Compound  Symmetry  System  Functional  Remark  Result
xenon  Im-3m, cubic  shear strain of +1.2% between the [001] and [110] directions  HSE06+D3  doubtful: two programs disagree under rVV10  shortest bond length from Xe to its first coordination sphere 4.534 angstrom; distance from Xe to its farthest first-shell neighbor 4.586 angstrom
ordered MnFe2Si0.5Ge0.5  P4/mmm, tetragonal  -  PBEsol  -  vt (polycrystal) 3.005 km s⁻¹; Debye temperature (elastic) 456.1 K
C15H13FN2O  P2_1, monoclinic  -  r2SCAN+rVV10  -  mean Bader charge on carbon atoms 0.19 e; mean Bader charge on hydrogen atoms 0.13 e; mean Bader charge on oxygen atoms -1.26 e; mean Bader charge on nitrogen atoms -1.31 e; mean Bader charge on fluorine atoms -0.69 e
Zr2Co3Ru  P63/mmc  -  r2SCAN  -  Co quadrupolar coupling constant CQ (absolute value) 4.45 MHz; highest Co NQR frequency 0.877 MHz; principal EFG component Vzz at the Ru site -6.13 ×10²¹ V/m²; ηQ(Ru) 0.00; Ru quadrupolar coupling constant CQ (absolute value) 68.2 MHz; highest Ru NQR frequency 20.5 MHz
Mg(0001)/1L-GaSe contact  -  -  r2SCAN+rVV10  -  ideal work of separation (unrelaxed) 0.218 J/m^2; sheet-to-surface distance 3.58 angstrom; contact work function 3.89 eV; vacuum level change (sheet-covered minus bare surface) 0.0216 eV
BaRhAs2  Fmm2  -  r2SCAN  -  volume-specific absorption cross-section σ_abs/V of a small sphere in H₂O (400–700 nm) 14 μm²/μm³; volume-specific absorption cross-section σ_abs/V of a small sphere in H₂O (700–1350 nm) 6.2 μm²/μm³
Cu3VTe3Se  R3m  -  r2SCAN with spin–orbit coupling  The undoped crystal's own electrons and holes change the coefficient by 10 μV/K or more up to 10¹⁸ per cm³ at 600 K and up to 10¹⁹ at 900 K, and the second set's often at heavier doping and lower temperature too. Those values hang on the gap, and on giving electrons and holes the same relaxation time. r2SCAN usually makes a gap too narrow. HSE06 gives these bands a gap of 1.03 eV  S_undoped(600 K) 357 uV/K; S_undoped(900 K) 270 uV/K
BiCu6O8  Fm-3m, cubic  -  r2SCAN  -  closest Cu–O contact distance 1.93 angstrom; closest Bi–O contact distance 2.33 angstrom
C6H6N6S  P2_1/c, monoclinic  -  r2SCAN with spin–orbit coupling  -  VB spin splitting 0.00 meV; spin-splitting parameter α of the valence band 0.00 eV Å; spin-splitting energy ΔE (CB) 0.00 meV; conduction band spin splitting parameter αc 0.00 eV Å
Ba6Sr2Pd  Fm-3m, cubic  -  r2SCAN  -  formation energy relative to the convex hull 16 meV/atom; atomisation energy per atom 2.37 eV/atom; theoretical density 3.47 g/cm3
Mg6MnO8  Fm-3m  -  r2SCAN+U  -  closest Mn–O contact distance 1.91 angstrom; closest Mg–O contact distance 2.09 angstrom
Mg6Sn2Ge  Immm, orthorhombic  600 K  r2SCAN  -  upper cut-off frequency enclosing 50% of the integrated spectral thermal conductivity κ(ω) for 100 nm grains 66 cm-1; upper cut-off frequency enclosing 90% of the integrated spectral thermal conductivity κ(ω) for 100 nm grains 203 cm-1
Ni4Sb3Se5  R3, rhombohedral  -  r2SCAN  -  free-carrier plasma energy without interband screening 2.88 eV; minimum unscreened ħω_p over polarizations 2.68 eV; lowest bulk plasmon energy 6.20 eV; solar absorptivity of the opaque material 44 %; luminous transmittance of a 10 nm thick film 21 %; width of the hyperbolic region 0.00 eV
β-BaCu2S2  -  uniaxial strain ε = -1.5% along [110]  PET-MAD-S 1.6 (machine-learned potential)  without LO-TO splitting  highest Γ-point phonon frequency 298 cm-1
ordered TlCd0.5Zn0.5F3  P4/mmm, tetragonal  -  r2SCAN  -  formation energy relative to the convex hull 12 meV/atom; atomisation energy per atom 3.49 eV/atom; theoretical density 7.44 g/cm3; spin-orbit-corrected formation energy per atom -2.255 eV/atom
ZrS3(001) [P2_1/m]/HoNiSb(110) [F-43m] stack  -  -  r2SCAN+rVV10 with HSE06 band edges  4f levels left out  VBM of ZrS3 relative to HoNiSb -1.43 eV; CBM of ZrS3 relative to HoNiSb 0.12 eV